First-principles data

BaLaF5 (space group P4/mmm, No. 123) | r2SCAN meta-GGA | hole mass (in the ab plane) 17 m_e | hole mass (along c) 6.9 m_e
Ag2Bi2O2SeS (space group P4mm, No. 99) | r2SCAN meta-GGA | hole mass (in the ab plane) 0.50 m_e | hole mass (along c) 1.1 m_e
AgMnCl5 (space group Cc, No. 9) | r2SCAN+U+rVV10 | hole mass (along b) 2.8 m_e | hole mass (at 9° from [101]) 6.2 m_e | hole mass (at 9° from [10−1]) 21 m_e
PbPdNpO6 (space group P-31c, No. 163) | r2SCAN meta-GGA | hole mass (in the ab plane) 13 m_e | hole mass (along c) 3.8 m_e
CaHfTi2O7 (space group P-1, No. 2) | r2SCAN meta-GGA | hole mass (at 9° from [011]) 3.6 m_e | hole mass (at 18° from [11−1]) 6.6 m_e | hole mass (at 9° from [1−10]) 7.7 m_e
Rb2KErCl6 (space group P21/c) | r2SCAN+rVV10 | hole mass (along b) 17 m_e | hole mass (at 6° from the normal to the ab plane) 23 m_e | hole mass (at 6° from a) 36 m_e
Cs2NiP2S6 (space group P21/c) | r2SCAN+rVV10 | hole mass (along b) 2.3 m_e | hole mass (at 4° from c) 3.2 m_e
CsPbScF6 (space group P312, No. 149) | r2SCAN meta-GGA | hole mass (in the ab plane) 5.5 m_e
Na3LiSn2O6 (space group C2/m, No. 12) | r2SCAN meta-GGA | hole mass (at 8° from c) 4.8 m_e | hole mass (along b) 6.8 m_e | hole mass (at 8° from the normal to the bc plane) 8.8 m_e
Cs2LiScCl6 (space group R-3m, No. 166) | r2SCAN+rVV10 | hole mass (in the ab plane) 2.7 m_e | hole mass (along c) 6.1 m_e
LaY2N3 (space group C2/m, No. 12) | r2SCAN meta-GGA | hole mass (along [10−1]) 0.48 m_e | hole mass (along [101]) 0.68 m_e | hole mass (along b) 0.73 m_e
C7H5Cl2N3 (space group P-1, No. 2) | r2SCAN+rVV10 | hole mass (at 11° from a) 2.0 m_e | hole mass (at 22° from b) 6.5 m_e | hole mass (at 20° from [111]) 23 m_e